{"compound": "zb-MnAs", "method": "r2SCAN meta-GGA", "volumetric mass density [g/cc]": 4.61, "ΔE vs. competing phases [meV atom⁻¹]": 282, "energy of cohesion [eV atom⁻¹]": 3.21, "total density of states (TDOS) at E_F [per eV per atom]": 0.35, "lab value": "MnAs (hexagonal, P63/mmc): density = 6.2 g/cm³ (X-ray diffraction)"}
{"compound": "AlAuMg", "space_group": "F-43m", "method": "r2SCAN meta-GGA", "volumetric mass density [g/cc]": 6.94, "total density of states (TDOS) at E_F [per eV per atom]": 0.38}
{"compound": "antiperovskite AlSc₃N", "method": "GGA-PBEsol", "volumetric mass density [g/cc]": 3.497, "mean nearest-neighbour (NN) spacing [angstrom]": 2.366, "lattice parameter along the a axis [angstrom]": 4.371, "⟨d⟩ from the Al site to its 12 NNs [angstrom]": 3.091, "lab value": "a = 4.4 Å (cubic)"}
{"compound": "WTe₂", "space_group": "Pa-3", "method": "r²SCAN+rVV10", "volumetric mass density [g/cc]": 9.62, "ΔE vs. competing phases [meV atom⁻¹]": 375, "energy of cohesion [eV atom⁻¹]": 4.21, "total density of states (TDOS) at E_F [per eV per atom]": 0.17, "lab value": "WTe2 (orthorhombic, Pmn21): density = 9.44 g/cm³"}
{"compound": "LiRbGeO₃", "space_group": "P2₁", "method": "r2SCAN meta-GGA", "volumetric mass density [g/cc]": 3.83, "ΔE vs. competing phases [meV atom⁻¹]": 49, "energy of cohesion [eV atom⁻¹]": 4.42}
{"compound": "Pt₃NaB", "space_group": "P6/mmm", "method": "r2SCAN meta-GGA", "volumetric mass density [g/cc]": 13.91, "ΔE vs. competing phases [meV atom⁻¹]": -70, "energy of cohesion [eV atom⁻¹]": 5.37, "total density of states (TDOS) at E_F [per eV per atom]": 0.27}
{"compound": "Mo₂VCsO₈", "space_group": "P-3m1", "method": "r2SCAN meta-GGA", "volumetric mass density [g/cc]": 3.71, "energy of cohesion [eV atom⁻¹]": 5.59}
{"compound": "SnKAs", "space_group": "Pnma", "method": "r²SCAN+rVV10", "volumetric mass density [g/cc]": 4.15, "energy of cohesion [eV atom⁻¹]": 2.92}
{"compound": "Pt₅Ir₂B", "space_group": "P-6m2", "method": "r2SCAN meta-GGA", "volumetric mass density [g/cc]": 20.31, "energy of cohesion [eV atom⁻¹]": 6.17, "total density of states (TDOS) at E_F [per eV per atom]": 1.26}
{"compound": "FeB-type ZrSi", "method": "r2SCAN meta-GGA", "volumetric mass density [g/cc]": 5.61, "ΔE vs. competing phases [meV atom⁻¹]": -102, "energy of cohesion [eV atom⁻¹]": 6.16, "total density of states (TDOS) at E_F [per eV per atom]": 0.22, "lab value": "density = 5.65 g/cm³ (FeB type, x-ray)"}
{"compound": "TcCoDy₂O₆", "space_group": "P2₁/c", "method": "r2SCAN meta-GGA", "volumetric mass density [g/cc]": 8.43}
{"compound": "CoBeB", "space_group": "P-62m", "method": "r2SCAN meta-GGA", "volumetric mass density [g/cc]": 5.82, "total density of states (TDOS) at E_F [per eV per atom]": 0.32}
{"compound": "CrRbCl₃", "space_group": "I4/mcm", "method": "r²SCAN+U", "volumetric mass density [g/cc]": 3.18}
{"compound": "SrO₄", "space_group": "I4/mcm", "method": "r2SCAN meta-GGA", "volumetric mass density [g/cc]": 3.66, "energy of cohesion [eV atom⁻¹]": 3.69}
{"compound": "ThZrCN₄", "space_group": "P4mm", "method": "r2SCAN meta-GGA", "volumetric mass density [g/cc]": 5.39, "ΔE vs. competing phases [meV atom⁻¹]": 34, "energy of cohesion [eV atom⁻¹]": 6.75}
{"compound": "Ta4CoP", "space_group": "P4/mcc", "method": "r2SCAN meta-GGA", "volumetric mass density [g/cc]": 14.58, "energy of cohesion [eV atom⁻¹]": 7.13, "total density of states (TDOS) at E_F [per eV per atom]": 0.49}
{"compound": "Li₂Ge", "space_group": "P6/mmm", "method": "r2SCAN meta-GGA", "volumetric mass density [g/cc]": 3.24, "ΔE vs. competing phases [meV atom⁻¹]": 34, "energy of cohesion [eV atom⁻¹]": 2.69, "total density of states (TDOS) at E_F [per eV per atom]": 0.18}
{"compound": "PbRbCl₃", "space_group": "Cmcm", "method": "r²SCAN+rVV10", "volumetric mass density [g/cc]": 4.32, "ΔE vs. competing phases [meV atom⁻¹]": 68, "energy of cohesion [eV atom⁻¹]": 3.32}
{"compound": "ReIrCaO₆", "space_group": "P2₁", "method": "r²SCAN+rVV10", "volumetric mass density [g/cc]": 7.97, "ΔE vs. competing phases [meV atom⁻¹]": 92, "energy of cohesion [eV atom⁻¹]": 5.74}
{"compound": "K3BiAs2", "space_group": "C2", "method": "r2SCAN meta-GGA", "volumetric mass density [g/cc]": 3.71, "ΔE vs. competing phases [meV atom⁻¹]": 37, "energy of cohesion [eV atom⁻¹]": 2.28}
{"compound": "TiTaCo", "space_group": "Fddd", "method": "GGA-PBE", "volumetric mass density [g/cc]": 10.48, "energy of cohesion [eV atom⁻¹]": 6.39, "total density of states (TDOS) at E_F [per eV per atom]": 1.19}
{"compound": "CdIBr", "space_group": "P-3m1", "method": "r²SCAN+rVV10", "volumetric mass density [g/cc]": 5.48, "ΔE vs. competing phases [meV atom⁻¹]": 16, "energy of cohesion [eV atom⁻¹]": 2.28}
{"compound": "Cs3SbOSe3", "space_group": "Cmc21", "method": "r²SCAN+rVV10", "volumetric mass density [g/cc]": 4.49, "ΔE vs. competing phases [meV atom⁻¹]": 54, "energy of cohesion [eV atom⁻¹]": 3.22}
{"compound": "NaCl-type SnTe", "method": "r2SCAN meta-GGA", "volumetric mass density [g/cc]": 6.33, "energy of cohesion [eV atom⁻¹]": 3.03, "lab value": "density = 6.45 g/cm³ (cubic), cohesive energy = 568 kJ/mol (heats of formation)"}